Simulation summary

At the r2SCAN+rVV10 shifted to the HSE06 gap level, Rb₂ScInBr₆ (#148) shows an onset of direct absorption at 1 per μm of 3.18 eV, a theoretical onset above band gap of 0.02 eV, an onset of direct absorption at 10 per μm of 3.37 eV, a direct absorption at 589 nm of 0.00 per μm and an efficiency of an ideal solar cell 0.5 μm thick by direct absorption of 2.8 %.